{"formula": "Ba2WO2N2 (001) surface", "sg": "C2/m", "xc": "HSE06, with the vacuum from r2SCAN", "surface EA (HSE06) [eV]": 1.44, "ionization energy of the lowest-energy surface (HSE06) [eV]": 5.11}